Simulation summary

formula & symmetry & method & remark & result \\
\hline
rock-salt CrN & Fm$\bar{3}$m, No. 225 & DFT (PBEsol) & not the ground state & total magnetization per formula unit 1.82 μ_B \\
Os$_{2}$Te$_{3}$Se & P2$_{1}$, No. 4 & r2SCANh & - & magnetic moment 0.00 μB/formula unit \\
Cs$_{2}$SiSe$_{4}$ & C2/m, No. 12 & r2SCAN+rVV10 & - & magnetic moment 0.00 μB per formula unit \\
MnLi & Pm-3m & r2SCAN meta-GGA & - & magnetic moment 0.00 μB/formula unit \\
Li$_{7}$AmO$_{6}$ & R3, No. 146 & r2SCAN meta-GGA & - & net magnetic moment 4.00 μB per formula unit \\
Sc3SbTe3 & P21/m & r2SCAN+rVV10 & - & net magnetic moment 0.00 μB/formula unit \\
WIr$_{2}$Co & Amm2, No. 38 & DFT (PBEsol) & - & magnetic moment per formula unit 0.50 μB \\
GeNbO$_{4}$ & P1, No. 1 & r2SCAN meta-GGA & - & total spin moment per formula unit 0.00 μB \\
NiAg & Pm$\bar{3}$m, No. 221 & revPBE & - & net moment 0.19 μB/formula unit \\
LaCo$_{6}$Ge$_{4}$ & P$\bar{6}$m2, No. 187 & r2SCAN meta-GGA & - & magnetic moment 0.00 μB per formula unit \\
MgTe$_{2}$ & Pnnm, No. 58 & r2SCAN meta-GGA & - & magnetic moment 0.00 μB per formula unit \\
LiFeO$_{3}$ & R$\bar{3}$, No. 148 & HSE12 & - & magnetic moment 0.00 μB per formula unit \\
Cs8Au8OsI15Br8 & Cm & r2SCAN+rVV10 & - & magnetic moment 0.00 μB/formula unit \\
BiCuF$_{8}$ & P2$_{1}$/c, No. 14 & HSE06+D3 & - & net magnetic moment 0.00 μB/formula unit \\
Tl$_{2}$Ti$_{3}$VO$_{9}$ & C2/m, No. 12 & PBE+U & another spin order may be lower & total magnetization per formula unit 1.01 μ_B \\
GeWO$_{4}$ & Pmmn, No. 59 & r2SCAN+D4 & - & total spin moment 0.00 μB per formula unit \\
YCrO$_{3}$ & Pnma, No. 62 & PBE+U & not the ground state & total spin moment 3.0 μB per formula unit \\
Sr$_{5}$Bi$_{2}$O$_{2}$ & Ima2, No. 46 & HSE06 hybrid DFT & - & magnetic moment 0.00 μB/formula unit \\
FeCo$_{2}$Pt$_{6}$ & P$\bar{3}$1m, No. 162 & r2SCAN meta-GGA & - & magnetic moment 0.00 μB/formula unit \\
Li$_{7}$BiS$_{2}$ & I4/mmm, No. 139 & r2SCAN+rVV10 & - & net moment per formula unit 0.00 μB \\
NaSr$_{3}$IrO$_{6}$ & R$\bar{3}$c, No. 167 & DFT-LDA & - & magnetic moment 1.34 μB/formula unit \\
CsNaSiO$_{3}$ & R3m, No. 160 & r2SCAN meta-GGA & - & magnetic moment 0.00 μB/formula unit \\
SeS & P3$_{1}$21, No. 152 & r2SCAN meta-GGA & - & net moment per formula unit 0.00 μB \\
Ni$_{3}$Cu$_{5}$ & R$\bar{3}$m, No. 166 & r2SCAN meta-GGA & the magnetic order is undecided & magnetic moment per formula unit 1.96 μB \\
Si$_{31}$P$_{2}$Se$_{31}$S$_{32}$ & P1, No. 1 & vdW-DF3-opt2 & - & magnetic moment per formula unit 0.00 μB \\
NbCo$_{2}$Si & Fm$\bar{3}$m, No. 225 & rMGGAC & - & total magnetization per formula unit 2.95 μ_B \\
Li$_{4}$Mn$_{5}$O$_{11}$ & P$\bar{1}$, No. 2 & r2SCAN+U & - & magnetic moment per formula unit 1.0 μB \\
Mn$_{3}$Mo$_{2}$O$_{8}$ & P1, No. 1 & r2SCAN meta-GGA & - & magnetic moment 3.00 μB per formula unit \\
BaPrAlO$_{4}$ & P2$_{1}$2$_{1}$2$_{1}$, No. 19 & r2SCAN meta-GGA & 4f moments left out & total spin moment 0.00 μB per formula unit \\
Ca$_{4}$Bi$_{2}$Te$_{3}$Cl$_{2}$ & P$\bar{3}$m1, No. 164 & optB86b-vdW & - & total magnetic moment 0.00 μB per formula unit \\
CrGeRuO6 & P42nm & r2SCANh & - & net magnetic moment 0.00 μB/formula unit \\
SrCuN & Cmcm & r2SCAN+rVV10 & - & net magnetic moment 0.00 μB per formula unit \\